First-principles data

LaBr2F (P63/mmc, no. 194) was studied in r2SCAN+rVV10, where its total magnetic moment equals 0.00 μB per formula unit.
Li4Ba3Sb4 (Immm) was studied in r2SCAN, where its total spin moment equals 0.00 μB per formula unit.
Within PBEsol, BaPd5Sb4 (I-4, no. 82) is found to have a magnetic moment of 0.00 μB/formula unit.
Within r2SCAN, Hf2Cr3Si4 (P21/c) is found to have a magnetic moment of 0.00 μB per formula unit.
CuNi3O6 (P-1) was studied in r2SCANh (remark: the magnetic order is undecided), where its total spin moment equals 1.0 μB per formula unit.
Within r2SCAN, K2HfCl6 (potassium hexachlorohafnate) (P321, no. 150) is found to have a M_tot per f.u. of 0.00 μ_B.
Within r2SCAN+rVV10, ScPd3 (Fm-3m) is found to have a magnetic moment of 0.00 μB/formula unit.
Within r2SCAN+U, AgCr2O7 (Cmcm, no. 63) is found to have a total spin moment of 0.00 μB/formula unit.
LiLaBi2 (P4/nmm, no. 129) was studied in r2SCAN+rVV10, where its magnetic moment per formula unit equals 0.00 μB.
CdTeI (C2/m, no. 12) was studied in r2SCAN, where its total spin moment equals 0.00 μB/formula unit.
CsSnIBr2 (P4/mbm) was studied in r2SCAN+rVV10, where its magnetic moment per formula unit equals 0.00 μB.
Within WC, 3R-silver chromite (remark: other calculations of this phase find no net moment) is found to have a magnetic moment of 3.0 μB per formula unit.